Simulation summary

At the mBEEF level, Sc$_{3}$GeC in Pm$\bar{3}$m, no. 221 shows a unit cell volume of 88.31 Å³ and a number of atoms in the cell of 5.
At the r2SCAN+rVV10 level, CmTe$_{2}$O$_{5}$Br in I4/mmm, no. 139 shows a unit cell volume (36 atoms) of 538.6 Å³.
According to GGA-PBEsol, CaZn2NSb in Pmmm has a unit cell volume of 87.33 Å³ and a number of atoms in the cell of 5.
According to r2SCAN+rVV10, NbS2 in P63/mmc has a volume of the conventional unit cell of 117.1 Å³, a number of atoms in the cell of 6 and a volume per atom of 19.51 Å³.
According to rVV10, C$_{4}$H$_{6}$Se$_{2}$ in P2$_{1}$/c, no. 14 has a volume of the unit cell of 608.5 Å³, a number of atoms in the cell of 48 and a volume per atom of 12.68 Å³.
At the SevenNet-l3i5 (machine-learned potential) level, Ca3La3Cd2 in R-3m shows a cell volume (hexagonal axes) of 799.3 Å³ and a number of formula units Z of 3.
At the r²SCAN level, PbCuScSe$_{3}$ in Cmcm, no. 63 shows a unit cell volume of 540.0 Å³, a number of formula units Z of 4 and a volume per atom of 22.50 Å³.
At the r2SCAN+rVV10 level, TlBiTe$_{2}$ in Fd$\bar{3}$m, no. 227 shows a unit cell volume (64 atoms) of 2205 Å³.
At the r²SCAN level, Cs4Au2SbP in Amm2 shows a volume of the conventional unit cell (16 atoms) of 623.0 Å³.
At the GGA-PBEsol level, Ti$_{2}$V$_{4}$MoWC$_{4}$ in Cm, no. 8 shows a unit cell volume (24 atoms) of 275.7 Å³ and a volume per atom of 11.49 Å³.
At the r²SCAN level, Sc$_{3}$Zr$_{4}$MoN$_{8}$ in I4/mmm, no. 139 shows a cell volume (Z = 2) of 368.6 Å³ and a volume per atom of 11.52 Å³.
At the r²SCAN level, ordered Zr$_{0.5}$Ti$_{0.5}$Ni$_{3}$ in P6$_{3}$/mmc, no. 194 shows a unit cell volume (16 atoms) of 193.6 Å³.
At the r2SCAN+rVV10 level, La4Cu2O in C2/m shows a unit cell volume (Z = 2) of 338.2 Å³.
According to SevenNet-l3i5 (machine-learned potential), LiBGeO4 in I-4 has a volume of the unit cell of 145.5 Å³ and a number of atoms in the cell of 14.
According to GGA-PBE, Rh2O3(III)-type In$_{2}$O$_{3}$ has a unit cell volume of 521.1 Å³, a number of formula units Z of 8 and a volume per atom of 13.03 Å³.
According to r²SCAN, beta-HgS in F-43m has a cell volume (Z = 4) of 209.4 Å³.
According to LDA, cubic BaF$_{2}$ in Fm$\bar{3}$m, no. 225 has a unit cell volume (Z = 4) of 221.9 Å³.
At the r2SCAN+D3(BJ) level, NbSnTeS2Se in Cm shows a volume of the unit cell (Z = 4) of 620.9 Å³ and a volume per atom of 25.87 Å³.
According to r²SCAN, CsFeBr$_{2}$F in I4/mmm, no. 139 has a cell volume of 1576 Å³ and a number of atoms in the cell of 40.
At the GGA-PBEsol level, InAl$_{2}$P$_{2}$As in I$\bar{4}$m2, no. 119 shows a unit cell volume (Z = 2) of 273.7 Å³ and a volume per atom of 22.81 Å³.
According to GGA-PBEsol, Nb$_{2}$Cr$_{2}$CN in P2$_{1}$/m, no. 11 has a unit cell volume of 133.3 Å³ and a number of formula units Z of 2.
According to r²SCAN, AcTaO$_{4}$ in C2/c, no. 15 has a unit cell volume of 356.2 Å³ and a number of atoms in the cell of 24.
At the PBE+D3(BJ) level, ordered MoTe$_{0.75}$S$_{1.25}$ in Cm, no. 8 shows a cell volume of 477.0 Å³, a number of atoms in the cell of 24 and a volume per atom of 19.87 Å³.
At the GGA-PBE level, LiGe in I4$_{1}$/a, no. 88 shows a cell volume V (Z = 16) of 559.4 Å³.
At the LDA level, GeSi$_{7}$ in Pmm2, no. 25 shows a volume of the unit cell of 158.5 Å³ and a number of formula units Z of 1.
According to MACE-MPA-0 (machine-learned potential), ordered W$_{0.5}$Mo$_{0.5}$O$_{3}$ in P4mm, no. 99 has a cell volume V of 116.6 Å³ and a number of atoms in the cell of 8.
According to LDA, InSc3O6 in R-3 has a cell volume V (hexagonal axes) of 365.1 Å³ and a number of atoms in the cell of 30.
According to PET-OMAD-S (machine-learned potential), NbNi$_{2}$Si$_{2}$ in I4/mmm, no. 139 has a unit cell volume (Z = 2) of 126.8 Å³ and a volume per atom of 12.68 Å³.
According to B3LYP, cubic Cs$_{2}$NaFeCl$_{6}$ has a volume of the conventional unit cell of 1191 Å³, a number of formula units Z of 4 and a volume per atom of 29.78 Å³.
According to r²SCAN, Ni2AlZr2N5 in P-1 has a unit cell volume (40 atoms) of 412.0 Å³ and a volume per atom of 10.30 Å³.
According to GGA-PBEsol, Pb$_{3}$Hg$_{2}$S$_{2}$Te$_{3}$ in Cm, no. 8 has a unit-cell volume of 571.2 Å³ and a number of formula units Z of 2.
According to HSE, GeSeS in P4/mbm has a unit-cell volume (12 atoms) of 248.6 Å³.